First-principles data

Crystal; Space group; Theory; Remark; Magnetic moment [μB/formula unit]
VAlNAs; P3m1; HSE06 hybrid DFT; another spin order may be lower; 2.15